YRhGa3Ge (yttrium rhodium gallium germanide) in I4mm by r2SCAN => G-modulus 44.6 GPa, Young's modulus (Y) 116 GPa, negative ratio of transverse to axial strain 0.30, density 7.14 g/cm³, hydrostatic bulk modulus 96.0 GPa, universal elastic anisotropy (AU) 0.28
GaAl3Sb2As2 in Pmm2 by PET-MAD-S 1.6 (machine-learned potential) => B0 58 GPa